With GGA-PBEsol, we obtain for TiTaMnNi [F-43m] ((001) in-plane biaxial strain of +0.5%) a D(E) averaged from about 0.2 eV below to about 0.2 eV above EF of 1.088 states/eV per atom, a mean Fermi velocity ⟨vF⟩ of 2.870 10⁵ m/s, an energy difference ΔE with respect to the unstrained lattice of 0.445 meV per atom and an average in-plane normal stress (+ tensile, − compressive) of 1.098 GPa.